HSE06 run on Ba2MnTiO6 (space group R-3m) finished: highest Mn on-site moment magnitude within atom-centered spheres = 2.67 μ_B
B3LYP run on alpha-dicobalt silicide finished: spin moment of cobalt = 1.45 μ_B
r2SCAN run on SnIn₃O₆ (space group R-3) finished: average volume per atom = 13.5 A^3/atom
r2SCAN run on GaPd₇Ge₂ (space group I4/mmm) finished: PDOS(E_F) of palladium 4d orbitals per eV per atom of Pd = 0.18, PDOS(E_F) of gallium 4s orbitals per eV per atom of Ga = 0.055, PDOS(E_F) of gallium 4p orbitals per eV per atom of Ga = 0.34, PDOS(E_F) of germanium 4s orbitals per eV per atom of Ge = 0.059, PDOS(E_F) of germanium 4p orbitals per eV per atom of Ge = 0.35
PBEsol run on L12 Ni₃Ge (space group Pm-3m), (1 1 1) facet, film thickness 4.1 Å finished: work function φ = 4.98 eV
r2SCAN shifted to the HSE06 gap run on Ra2CdNpO6 (space group Fm-3m) finished: photon energy hν at the 10 per micron onset of direct absorption = 4.56 eV, α_direct at λ = 589 nm = 0.00 per μm, ideal solar cell efficiency for a 0.5 μm thick absorber with direct absorption only = 0.0 %
r2SCAN run on Sc₂CSe (space group P6₃/mmc) (remark: metallic, and in good metals electrons carry most of the heat) finished: K/G = 1.39, speed of sound (longitudinal) = 7.26 km s⁻¹, transverse elastic wave velocity v_t = 4.40 km s⁻¹, Debye velocity = 4.86 km s⁻¹, Debye temperature θ_D = 570 K, minimum lattice thermal conductivity = 1.4 W/(m·K)
r2SCAN run on Rh₅Tb₂P₂ (space group P4/mmm) finished: modulus of elasticity in shear = 85 GPa, modulus of elasticity = 217 GPa